DFT results

Crystal & Space group & Theory & Result \\
\hline
Pt$_{2}$CoRb$_{2}$S$_{4}$ & C2/m & r2SCAN+rVV10 & hole mass (at 4° from c) 3.5 m_e; hole mass (at 4° from the normal to the bc plane) 4.8 m_e \\
TlK$_{2}$Cs$_{3}$Br$_{6}$ & C2/m & r2SCAN+rVV10 & hole mass (along c) 2.2 m_e; hole mass (along b) 2.3 m_e \\